{"formula": "ZrCuSiAs-type LaZnAsO", "xc": "DFT-r2SCAN", "lattice thermal conductivity κa at 300 K from r2SCAN BTE calculations [W/(m·K)]": 7.63, "lattice contribution to the thermal conductivity along b at 300 K (Boltzmann transport, r2SCAN meta-GGA) [W/(m·K)]": 7.63, "phonon thermal conductivity along the c axis at 300 K from r2SCAN Boltzmann transport calculations [W/(m·K)]": 3.12, "κ-weighted median phonon MFP (r2SCAN, BTE, 300 K) [nm]": 21.5, "isotopically pure average lattice thermal conductivity at 300 K (r2SCAN, BTE) [W/(m·K)]": 6.17, "4-phonon to total scattering rate ratio for heat-carrying modes (phonon BTE, r2SCAN, 300 K) [%]": 7.5}